{"compound": "SrPb2Te3", "space_group": "P-3m1", "method": "r2SCAN+SOC", "harmonic mean of the directional hole effective masses [m0]": 0.174}
{"compound": "LiAgCaBr4", "space_group": "Imma", "method": "r2SCAN+rVV10", "hole eff. mass (c direction) [m0]": 1.5, "hole eff. mass (b direction) [m0]": 2.8, "hole eff. mass (a direction) [m0]": 2.9}
{"compound": "Mg5Al7O16", "space_group": "P2/m", "method": "r2SCAN", "average self-force constant of Mg [N/m]": 201, "average self-force constant of Al [N/m]": 281, "average self-force constant of O [N/m]": 250}
{"compound": "Y2IrGa", "space_group": "P4/mmm", "method": "r2SCAN", "color coordinate L*": 74, "a*": 0.00, "CIELAB yellow-blue coordinate b*": 0.00, "chroma in the CIE L*a*b* colour space": 0.00}
{"compound": "CaMg6Si2", "space_group": "P4/mmm", "method": "r2SCAN", "shortest Si–Si bond length [Å]": 2.39, "shortest Mg–Si distance [Å]": 2.72, "shortest Mg–Mg bond length [Å]": 3.09, "shortest Ca–Si distance [Å]": 3.31}
{"compound": "AgH3F6", "space_group": "P-1", "method": "r2SCAN+rVV10", "ΔEf [eV atom⁻¹]": -1.45}
{"compound": "SiGe", "system": "Be_i diffusion, ordered zinc-blende, q=+2", "method": "RPA+ on r2SCAN's orbitals", "three-dimensional diffusion barrier [eV]": 0.06}
{"compound": "C15H16N2S", "space_group": "P-1", "method": "r2SCAN+rVV10", "energy above the convex hull [meV per atom]": 146, "cohesive energy (E_coh) [eV atom⁻¹]": 4.92, "crystal density [g cm⁻³]": 1.33}